First-principles data

With r2SCAN, we obtain for Y2HfAlN in P4/mmm an E above hull of 115 meV/atom, an atomization energy per atom of 5.54 eV/atom, a N(E_F) of 0.67 per eV per atom, a γ_band of 7.90 mJ/(mol K²), a mass density of 6.58 g/cm^3 and a SOC-corrected formation energy of -0.940 eV/atom. With r2SCAN+rVV10, we obtain for C10H4AgN2S8 in Pnnm an E above hull of 404 meV/atom, an atomization energy per atom of 4.65 eV/atom, a N(E_F) of 0.07 per eV per atom, a γ_band of 4.2 mJ/(mol K²) and a mass density of 2.36 g/cm^3. Calculations on CrPt4CuGa2 in P4/mmm with r2SCAN yield an E above hull of 33 meV/atom, an atomization energy per atom of 5.00 eV/atom, a N(E_F) of 0.43 per eV per atom, a γ_band of 8.08 mJ/(mol K²), a mass density of 15.02 g/cm^3 and a SOC-corrected formation energy of -0.496 eV/atom. Calculations on Sc2Pt2Sn in C2/c with r2SCAN yield an E above hull of 113 meV/atom, an atomization energy per atom of 5.61 eV/atom, a N(E_F) of 0.49 per eV per atom, a γ_band of 5.70 mJ/(mol K²), a mass density of 10.34 g/cm^3 and a SOC-corrected formation energy of -1.061 eV/atom. Calculations on MgAg4Zn2Ga2 in C2/m with r2SCAN yield an E above hull of 52 meV/atom, an atomization energy per atom of 2.45 eV/atom, a N(E_F) of 0.26 per eV per atom, a γ_band of 5.58 mJ/(mol K²) and a mass density of 8.11 g/cm^3. Calculations on Y2CoPdAl4 in Amm2 with r2SCAN yield an E above hull of 46 meV/atom, an atomization energy per atom of 4.59 eV/atom, a N(E_F) of 0.61 per eV per atom, a γ_band of 11.44 mJ/(mol K²) and a mass density of 5.07 g/cm^3. Calculations on Ba2AuNpS5 in Cmc2_1 with r2SCAN+rVV10 yield an E above hull of 68 meV/atom, an atomization energy per atom of 4.88 eV/atom, a N(E_F) of 0.18 per eV per atom, a γ_band of 3.87 mJ/(mol K²), a mass density of 6.21 g/cm^3 and a SOC-corrected formation energy of -1.710 eV/atom. Calculations on Au4SnGe2 in C2/m with r2SCAN yield an E above hull of 93 meV/atom, an atomization energy per atom of 3.47 eV/atom, a N(E_F) of 0.34 per eV per atom, a γ_band of 5.67 mJ/(mol K²), a mass density of 12.03 g/cm^3 and a SOC-corrected formation energy of 0.049 eV/atom. Calculations on Y2CoRhB2N2 in P-4m2 with r2SCAN yield an E above hull of 1 meV/atom, an atomization energy per atom of 6.27 eV/atom, a N(E_F) of 0.20 per eV per atom, a γ_band of 3.76 mJ/(mol K²) and a mass density of 6.79 g/cm^3. Calculations on K2SnBi2 in C2/m with r2SCAN+rVV10 yield an E above hull of 21 meV/atom, an atomization energy per atom of 2.46 eV/atom, a N(E_F) of 0.05 per eV per atom, a γ_band of 0.55 mJ/(mol K²), a mass density of 5.56 g/cm^3 and a SOC-corrected formation energy of -0.376 eV/atom. With r2SCAN, we obtain for Mg6Sb2N in Fm-3m an E above hull of 112 meV/atom, an atomization energy per atom of 2.69 eV/atom, a N(E_F) of 0.50 per eV per atom, a γ_band of 10.62 mJ/(mol K²), a mass density of 3.84 g/cm^3 and a SOC-corrected formation energy of -0.451 eV/atom. Calculations on LiAu4Al in C2/m with r2SCAN yield an E above hull of 22 meV/atom, an atomization energy per atom of 3.52 eV/atom, a N(E_F) of 0.25 per eV per atom, a γ_band of 3.48 mJ/(mol K²), a mass density of 14.22 g/cm^3 and a SOC-corrected formation energy of -0.385 eV/atom. Calculations on CaSnBi in Cmcm with r2SCAN+rVV10 yield an E above hull of 72 meV/atom, an atomization energy per atom of 3.30 eV/atom, a N(E_F) of 0.50 per eV per atom, a γ_band of 3.51 mJ/(mol K²), a mass density of 7.09 g/cm^3 and a SOC-corrected formation energy of -0.552 eV/atom. Calculations on Ca5Ge2P in Pbam with r2SCAN yield an E above hull of 63 meV/atom, an atomization energy per atom of 3.55 eV/atom, a N(E_F) of 0.14 per eV per atom, a γ_band of 2.64 mJ/(mol K²) and a mass density of 2.80 g/cm^3. Calculations on LaCe2Y3S6 in C2/m with r2SCAN yield an E above hull of 1 meV/atom, an atomization energy per atom of 5.83 eV/atom, a N(E_F) of 0.60 per eV per atom, a γ_band of 17.0 mJ/(mol K²) and a mass density of 5.31 g/cm^3. Calculations on Sr8Ca2Mg in C2/m with r2SCAN yield an E above hull of 24 meV/atom, an atomization energy per atom of 1.84 eV/atom, a N(E_F) of 0.77 per eV per atom, a γ_band of 20.1 mJ/(mol K²) and a mass density of 2.40 g/cm^3. Calculations on Zr5CoPt2 in Pbam with r2SCAN yield an E above hull of 62 meV/atom, an atomization energy per atom of 6.20 eV/atom, a N(E_F) of 0.85 per eV per atom, a γ_band of 16.00 mJ/(mol K²), a mass density of 9.50 g/cm^3 and a SOC-corrected formation energy of -0.642 eV/atom. With r2SCAN, we obtain for Sc4Ir3In in P4/mmm an E above hull of 78 meV/atom, an atomization energy per atom of 5.89 eV/atom, a N(E_F) of 0.45 per eV per atom, a γ_band of 8.40 mJ/(mol K²), a mass density of 10.16 g/cm^3 and a SOC-corrected formation energy of -0.897 eV/atom. With r2SCAN, we obtain for Sr2PdAu4Ge3 in P-4m2 an E above hull of 79 meV/atom, an atomization energy per atom of 3.81 eV/atom, a N(E_F) of 0.43 per eV per atom, a γ_band of 10.2 mJ/(mol K²), a mass density of 9.99 g/cm^3 and a SOC-corrected formation energy of -0.524 eV/atom. Calculations on Rb2CoMnS4 in Fddd with r2SCAN+rVV10 yield an E above hull of 12 meV/atom, an atomization energy per atom of 3.82 eV/atom, a N(E_F) of 0.14 per eV per atom, a γ_band of 2.56 mJ/(mol K²) and a mass density of 3.35 g/cm^3. Calculations on Ba2In2SnBi4 in C2/m with r2SCAN+rVV10 yield an E above hull of 43 meV/atom, an atomization energy per atom of 3.13 eV/atom, a N(E_F) of 0.41 per eV per atom, a γ_band of 8.64 mJ/(mol K²), a mass density of 7.87 g/cm^3 and a SOC-corrected formation energy of -0.522 eV/atom. With r2SCAN, we obtain for FeNi3Pt in P-1 an E above hull of 66 meV/atom, an atomization energy per atom of 4.99 eV/atom, a N(E_F) of 0.83 per eV per atom, a γ_band of 9.80 mJ/(mol K²), a mass density of 11.92 g/cm^3 and a SOC-corrected formation energy of -0.126 eV/atom. Calculations on La3Y2Sb3 in P6_3/mcm with r2SCAN+rVV10 yield an E above hull of 33 meV/atom, an atomization energy per atom of 4.85 eV/atom, a N(E_F) of 0.74 per eV per atom, a γ_band of 14.00 mJ/(mol K²), a mass density of 6.50 g/cm^3 and a SOC-corrected formation energy of -1.135 eV/atom. Calculations on Mo3Te2Se2S2 in P3m1 with r2SCAN+rVV10 yield an E above hull of 67 meV/atom, an atomization energy per atom of 4.46 eV/atom, a N(E_F) of 0.07 per eV per atom, a γ_band of 1.53 mJ/(mol K²), a mass density of 6.45 g/cm^3 and a SOC-corrected formation energy of -0.613 eV/atom. Calculations on W2CoIr9 in P4/mmm with r2SCAN yield an E above hull of 12 meV/atom, an atomization energy per atom of 7.30 eV/atom, a N(E_F) of 0.47 per eV per atom, a γ_band of 13.2 mJ/(mol K²), a mass density of 20.96 g/cm^3 and a SOC-corrected formation energy of -0.230 eV/atom. With r2SCAN+rVV10, we obtain for Ba4InP4 in P4_2/nmc an E above hull of 117 meV/atom, an atomization energy per atom of 3.92 eV/atom, a N(E_F) of 0.87 per eV per atom, a γ_band of 18.54 mJ/(mol K²) and a mass density of 4.43 g/cm^3. Calculations on LaCu2GaAl in P4/nmm with r2SCAN yield an E above hull of 71 meV/atom, an atomization energy per atom of 4.05 eV/atom, a N(E_F) of 0.65 per eV per atom, a γ_band of 7.65 mJ/(mol K²) and a mass density of 6.48 g/cm^3. Calculations on Mg2RuZn3 in R-3m with r2SCAN yield an E above hull of 0.0 meV/atom, an atomization energy per atom of 2.59 eV/atom, a N(E_F) of 0.33 per eV per atom, a γ_band of 4.62 mJ/(mol K²) and a mass density of 6.09 g/cm^3. With r2SCAN, we obtain for Zr4Nb2Al3C3 in C2/c an E above hull of 28 meV/atom, an atomization energy per atom of 6.49 eV/atom, a N(E_F) of 0.35 per eV per atom, a γ_band of 9.8 mJ/(mol K²) and a mass density of 5.68 g/cm^3. With r2SCAN, we obtain for MnPd3Au2 in Cmmm an E above hull of 0.0 meV/atom, an atomization energy per atom of 4.04 eV/atom, a N(E_F) of 0.33 per eV per atom, a γ_band of 4.68 mJ/(mol K²), a mass density of 13.5 g/cm^3 and a SOC-corrected formation energy of -0.320 eV/atom. With r2SCAN, we obtain for Sc5MgRh4 in P4/mmm an E above hull of 2 meV/atom, an atomization energy per atom of 5.23 eV/atom, a N(E_F) of 0.39 per eV per atom, a γ_band of 9.3 mJ/(mol K²) and a mass density of 6.12 g/cm^3. Calculations on Ca2AgZn3 in Cm with r2SCAN yield an E above hull of 1 meV/atom, an atomization energy per atom of 2.22 eV/atom, a N(E_F) of 0.55 per eV per atom, a γ_band of 7.80 mJ/(mol K²) and a mass density of 5.02 g/cm^3.